First-principles data

Task: estimate the r2SCAN0 result for BaMgH3F in Pnma.
Answer: volume of the conventional unit cell (24 atoms) 381.4 Å³ and volume per atom 15.89 Å³

Task: estimate the r2SCAN result for Ag2Pd2Y3 in Cmmm.
Answer: volume of the conventional unit cell 311.9 Å³ and number of formula units Z 2

Task: estimate the r2SCAN+rVV10 result for γ-MnO2H in P21/c.
Answer: volume of the conventional unit cell (16 atoms) 133.0 Å³

Task: estimate the PET-OMat-S (machine-learned potential) result for CuZrGeAs in P4/nmm.
Answer: volume of the conventional unit cell 134.5 Å³ and number of atoms in the cell 8

Q: What does r2SCAN give for Mn2CaP2 in P-3m1 (remark: doubtful)?
A: The volume of the conventional unit cell (5 atoms) is 88.71 Å³ and the volume per atom is 17.74 Å³.

Q: What does PBEsol give for GaZnLa in Imma?
A: The volume of the conventional unit cell (12 atoms) is 244.9 Å³.

Q: What does r2SCAN give for SnGa2ZnCs4Te8 in Cc?
A: The volume of the conventional unit cell (Z = 4) is 2639 Å³.

Q: What does r2SCAN give for Co5Si3 in P63/mcm?
A: The volume of the conventional unit cell (16 atoms) is 174.9 Å³.

Task: estimate the HSE06 result for WO3 in Pnma.
Answer: volume of the conventional unit cell 220.0 Å³ and number of formula units Z 4

Q: What does PBEsol give for NbN in Fm-3m?
A: The volume of the conventional unit cell (Z = 4) is 84.43 Å³.

Task: estimate the PBE+U result for Zn2Ta2CrO8 in C2/c.
Answer: volume of the conventional unit cell 622.4 Å³, number of atoms in the cell 52 and volume per atom 11.97 Å³

Task: estimate the r2SCAN+rVV10 result for RhCa3 in Cmcm.
Answer: volume of the conventional unit cell (16 atoms) 473.0 Å³